compound & space group & method & result \\
\hline
orthorhombic HfZrCu & Ima2 & r2SCAN & unit cell volume 224.2 Å³; number of formula units Z 4 \\
TbCu2Al & Fm-3m & PBEsol & unit cell volume 259.7 Å³; number of formula units Z 4 \\
HgCdTe2 & F-43m & r²SCAN+rVV10 & unit cell volume 2219 Å³; number of formula units Z 16; volume per atom 34.67 Å³ \\
orthorhombic Be$_2$Cd$_2$STe$_3$ & Pmm2 & r2SCAN & unit cell volume 208.5 Å³; number of atoms in the cell 8 \\
orthorhombic PbSn$_2$HgSe$_4$ & Cmmm & PBEsol & unit cell volume 414.2 Å³; number of atoms in the cell 16 \\
orthorhombic MgHg$_2$S$_2$Se & Cmc2$_1$ & PET-OMat-S (machine-learned potential) & unit cell volume 644.1 Å³; number of formula units Z 4 \\
Pt5Au & P4/mmm & PBEsol & unit cell volume (6 atoms) 92.11 Å³ \\
Hf3TiZr4O4 & P3m1 & r2SCAN & unit cell volume 183.7 Å³; number of atoms in the cell 12; volume per atom 15.31 Å³ \\
trigonal GeSiCSn & P3m1 & PBE & unit cell volume 147.4 Å³; number of formula units Z 2; volume per atom 18.42 Å³ \\
CsCl-type KH & Pm-3m & PBEsol & unit cell volume 37.10 Å³; number of atoms in the cell 2; volume per atom 18.55 Å³ \\
orthorhombic lead(II) oxide & - & r²SCAN+rVV10 & unit cell volume (Z = 4) 153.8 Å³ \\
tetragonal tungsten digermanide & I4/mmm & r2SCAN & unit cell volume 90.36 Å³; number of atoms in the cell 6 \\